- Ti3Si5C8 (P-4): PET-OMAD-S (machine-learned potential) frequency of the lowest Γ-point optical mode (negative values denote imaginary frequencies) 168.0 cm⁻¹
- Ra2Pd2CuTl (Cm): r2SCAN ρ_calc 9.04 g/cm³, cohesive energy Ec 3.17 eV per atom, density of states at the Fermi level 0.61 per eV per atom
- B1 scandium monosulphide, +3% biaxial strain in (111), no Poisson relaxation: PBEsol (remark: without LO-TO splitting) ω_max(Γ) 289 cm⁻¹
- caesium hydrogen sulfate (P2_1): an optimally tuned hybrid (PBE-based) tuned fraction of short-range exact exchange 41.9 %, spread Ω of the Wannier function used in the optimal tuning 2.86 Å²